Calculated properties

LiLuTe₂ in R3̄m / HSE06 hybrid DFT / unit cell volume (hexagonal axes): 333.1 Å³ / number of atoms in the cell: 12
FeSbO₄ in Cmmm / PET-OMat-S (machine-learned potential) / unit cell volume: 138.3 Å³ / number of atoms in the cell: 12 / volume per atom: 11.52 Å³
Lu3Sc3TaO12 in R3 / MACE-MPA-0 (machine-learned potential) / unit cell volume (hexagonal axes, 57 atoms): 703.9 Å³
Sc6As2S in C2/m / BEEF-vdW / unit cell volume: 368.0 Å³ / number of atoms in the cell: 18 / volume per atom: 20.44 Å³
Zr4Pt2Pd2AlGa3 in Imm2 / PET-OMAD-S (machine-learned potential) / volume of the unit cell: 402.2 Å³ / number of formula units Z: 2
InGaS₂ in P2₁/m / r2SCAN+rVV10 / unit cell volume (8 atoms): 215.3 Å³ / volume per atom: 26.92 Å³
Hf₄Zr₂VSb₂ in Amm2 / HSE06 hybrid DFT / conventional cell volume: 383.9 Å³ / number of atoms in the cell: 18 / volume per atom: 21.33 Å³
SrCu2GeS4 in I-42m / r2SCAN meta-GGA / cell volume V: 326.4 Å³ / number of atoms in the cell: 16
Al₂In₂SbTe₃ in Imm2 / PET-MAD-S 1.6 (machine-learned potential) / volume of the conventional unit cell: 429.1 Å³ / number of formula units Z: 2
Ca4Co2NiPtN4 in Fmmm / r2SCAN meta-GGA / volume of the unit cell: 721.7 Å³ / number of formula units Z: 4 / volume per atom: 15.03 Å³
Mg₂ZnSeS₂ in Cmc2₁ / r2SCAN+rVV10 / cell volume (Z = 4): 540.7 Å³
AgInTe₂ in Pna2₁ / r2SCAN+rVV10 / volume of the conventional unit cell: 535.2 Å³ / number of formula units Z: 4
CsTaOF₄ in P4/m / r2SCAN+rVV10 / unit cell volume: 129.4 Å³ / number of formula units Z: 1
HfTa₄C₅ in C2/m / PET-OMAD-S (machine-learned potential) / unit cell volume (20 atoms): 223.1 Å³
NiZnGe in P4/nmm / SG4 / unit cell volume (Z = 2): 83.06 Å³
La2ScAlO6 in R-3 / HSE06 hybrid DFT / volume of the conventional unit cell (hexagonal axes, 30 atoms): 360.3 Å³
TiP in Fm3̄m / DFT-LDA / volume of the conventional unit cell: 117.4 Å³ / number of formula units Z: 4 / volume per atom: 14.68 Å³
Li₂TaNbO₆ in R3 / GGA-PBEsol / cell volume V (hexagonal axes): 315.4 Å³ / number of formula units Z: 3
trigonal Se / r2SCAN+rVV10 / unit cell volume: 80.97 Å³ / number of atoms in the cell: 3 / volume per atom: 26.99 Å³
Zr₅FeSb₃ in P6₃/mcm / r2SCAN meta-GGA / unit-cell volume (18 atoms): 375.7 Å³
K₂SiP₂ in Ibam / r2SCAN meta-GGA / volume of the conventional unit cell: 543.3 Å³ / number of formula units Z: 4
FeCoNi in P2/m / GGA-PBE / unit cell volume (Z = 2): 67.02 Å³
Sb2OS2 in Pnma / r2SCAN+D4 / volume of the conventional unit cell: 468.8 Å³ / number of formula units Z: 4
NaOsBr₆ in C2/c / r2SCAN+rVV10 / unit cell volume (32 atoms): 908.8 Å³ / volume per atom: 28.40 Å³
AlGa₂NAs₂ in Imm2 / DFT-LDA / conventional cell volume: 212.6 Å³ / number of atoms in the cell: 12
In2Al3N3P2 in R3m / r2SCAN meta-GGA / unit cell volume (hexagonal axes): 478.6 Å³ / number of atoms in the cell: 30
CsRbWF6 in P3m1 / OFR2 / unit cell volume: 155.3 Å³ / number of atoms in the cell: 9
Pd₂Mg₃ in P3̄m1 / GGA-PBEsol / volume of the conventional unit cell: 92.36 Å³ / number of formula units Z: 1
Li₂InAlS₂Se₂ in P1 / rev-vdW-DF2 / unit cell volume: 184.9 Å³ / number of formula units Z: 1
CuAl2-type Ta₂Ni in I4/mcm / GGA-PBE / unit cell volume: 188.8 Å³ / number of atoms in the cell: 12
Lu3ZrO in Pm-3m / GGA-PBEsol / unit-cell volume (Z = 1): 101.4 Å³
MnFe₅Ga₆ in Immm / PET-OMat-S (machine-learned potential) (remark: not the ground state) / unit cell volume (24 atoms): 310.8 Å³